DFT results

Ag2Cr2SiS6 [C2/m, #12] by r²SCAN => silver electric field gradient (Vzz) -20.1 ×10²¹ V/m², ηQ(Ag) 0.06, chromium electric field gradient (Vzz) 1.50 ×10²¹ V/m², ηQ(Cr) 0.38, magnitude of the Cr quadrupole coupling constant 5.42 MHz, highest NQR transition frequency for Cr 2.78 MHz
C12H8F2OS [P-1, #2] by r²SCAN+rVV10 => oxygen electric field gradient (Vzz) 15.1 ×10²¹ V/m², ηQ(O) 0.67, magnitude of the O quadrupole coupling constant 9.36 MHz, highest NQR transition frequency for O 2.62 MHz, sulfur electric field gradient (Vzz) 16.8 ×10²¹ V/m², ηQ(S) 0.12
Li2Hf(BO3)2 [P-3] by r²SCAN+rVV10 => oxygen electric field gradient (Vzz) -5.97 ×10²¹ V/m², ηQ(O) 0.85, magnitude of the O quadrupole coupling constant 3.70 MHz, highest NQR transition frequency for O 1.00 MHz
cesium cerium tungsten oxide (Cs2CeW3O12) [R-3m, #166] by r²SCAN => cesium electric field gradient (Vzz) -0.71 ×10²¹ V/m², ηQ(Cs) 0.00, magnitude of the Cs quadrupole coupling constant 0.059 MHz, highest NQR transition frequency for Cs 0.013 MHz, cerium electric field gradient (Vzz) -2.28 ×10²¹ V/m², ηQ(Ce) 0.00
strontium silver silicide (Sr8Ag2Si) [Cm, #8] by r²SCAN => silver electric field gradient (Vzz) -6.81 ×10²¹ V/m², ηQ(Ag) 0.91, silicon electric field gradient (Vzz) 1.03 ×10²¹ V/m², ηQ(Si) 0.37
La-Fe-Co compound LaFeCo2 [R-3m, #166] by r²SCAN => cobalt electric field gradient (Vzz) 6.69 ×10²¹ V/m², ηQ(Co) 0.00, magnitude of the Co quadrupole coupling constant 68.0 MHz, highest NQR transition frequency for Co 14.6 MHz
InWO4F [C2/m, #12] by r²SCAN => fluorine electric field gradient (Vzz) 7.58 ×10²¹ V/m², ηQ(F) 0.97
SnW(PO4)2 [C2/m, #12] by r²SCAN+U => tin electric field gradient (Vzz) -8.46 ×10²¹ V/m², ηQ(Sn) 0.70, tungsten electric field gradient (Vzz) 32.2 ×10²¹ V/m², ηQ(W) 0.55, phosphorus electric field gradient (Vzz) -3.07 ×10²¹ V/m², ηQ(P) 0.24